DFT results

crystal  symmetry  method  result
Al3As2P  I-4m2  r2SCAN  conventional cell volume (Z = 2) 264.4 Å³; volume per atom 22.04 Å³
AlCMoY  C2/c  r2SCAN  conventional cell volume 517.1 Å³; number of atoms in the cell 32
FeLa2O6Ti  Fm-3m  PET-OMat-S (machine-learned potential)  cell volume V (40 atoms) 481.0 Å³
O2SnSr  P4mm  PBEsol  volume of the conventional unit cell 67.79 Å³; number of formula units Z 1; volume per atom 16.95 Å³